Na2Ca3Br8 (C2/m), at 300 K; r²SCAN+rVV10; 3rd-order/2nd-order force ratio in percent for thermal displacements with classical statistics: 28; 4ph percentage of the scattering rate of heat-carrying modes: 25; coherence contribution to lattice thermal conductivity in percent: 22
Li4PbO4 (Cmcm), at 300 K; DFT (r2SCAN); 3rd-order/2nd-order force ratio in percent for thermal displacements with classical statistics: 23; 4ph percentage of the scattering rate of heat-carrying modes: 6; coherence contribution to lattice thermal conductivity in percent: 5
As$_2$NiO$_4$ (P4$_2$/mbc, No. 135), 300 K; r²SCAN+U; 3rd-order/2nd-order force ratio in percent for thermal displacements with classical statistics: 15; 4ph percentage of the scattering rate of heat-carrying modes: 11; coherence contribution to lattice thermal conductivity in percent: 5
SrCaTe2 (R-3m), at 600 K; r²SCAN+rVV10; 3rd-order/2nd-order force ratio in percent for thermal displacements with classical statistics: 28; 4ph percentage of the scattering rate of heat-carrying modes: 19; coherence contribution to lattice thermal conductivity in percent: 4
B$_4$InO$_7$ (Pmn2$_1$, No. 31), 600 K; DFT (r2SCAN); 3rd-order/2nd-order force ratio in percent for thermal displacements with classical statistics: 14; 4ph percentage of the scattering rate of heat-carrying modes: 12; coherence contribution to lattice thermal conductivity in percent: 23
orthorhombic Ba2SiO4 (Pnma), at 300 K; DFT (r2SCAN); 3rd-order/2nd-order force ratio in percent for thermal displacements with classical statistics: 15; 4ph percentage of the scattering rate of heat-carrying modes: 20; coherence contribution to lattice thermal conductivity in percent: 29
BCl$_2$KO$_3$Zn$_2$ (R32, No. 155), 300 K; DFT (r2SCAN); 3rd-order/2nd-order force ratio in percent for thermal displacements with classical statistics: 18
Bi$_2$O$_6$Sr (P$\bar{3}$1m, No. 162), 600 K; DFT (r2SCAN); 3rd-order/2nd-order force ratio in percent for thermal displacements with classical statistics: 21; 4ph percentage of the scattering rate of heat-carrying modes: 9; coherence contribution to lattice thermal conductivity in percent: 8
FeSTe (Pmn2$_1$, No. 31), 600 K; DFT (r2SCAN); 3rd-order/2nd-order force ratio in percent for thermal displacements with classical statistics: 16; 4ph percentage of the scattering rate of heat-carrying modes: 5; coherence contribution to lattice thermal conductivity in percent: 1
Al$_3$O$_6$Y (C2/c, No. 15), 600 K; DFT (r2SCAN); 3rd-order/2nd-order force ratio in percent for thermal displacements with classical statistics: 18; 4ph percentage of the scattering rate of heat-carrying modes: 7; coherence contribution to lattice thermal conductivity in percent: 23
F$_2$NaNbO$_2$ (P2$_1$/c, No. 14), 300 K; DFT (r2SCAN); 3rd-order/2nd-order force ratio in percent for thermal displacements with classical statistics: 17; 4ph percentage of the scattering rate of heat-carrying modes: 14; coherence contribution to lattice thermal conductivity in percent: 26
2H-molybdenum(IV) sulfide (P6$_3$/mmc, No. 194), 600 K; r²SCAN+rVV10; 3rd-order/2nd-order force ratio in percent for thermal displacements with classical statistics: 16; 4ph percentage of the scattering rate of heat-carrying modes: 5; coherence contribution to lattice thermal conductivity in percent: 0.00